Computed values

[GAM] hexagonal yttrium sesquioxide (P-3m1, trigonal): conventional cell volume = 70.07 Å³, number of formula units Z = 1
[DFT-r2SCAN] Mg3Pb4S7 (R-3m, rhombohedral): cell volume (hexagonal axes, Z = 3) = 949.9 Å³